DFT results

[DFT (PBEsol)] ZnTe (F-43m): volume of the conventional unit cell = 223.2 Å³, number of atoms in the cell = 8, volume per atom = 27.90 Å³
[r2SCAN meta-GGA] MgPtF₆ (R3̄, #148): volume of the conventional unit cell (hexagonal axes) = 294.2 Å³, number of formula units Z = 3, volume per atom = 12.26 Å³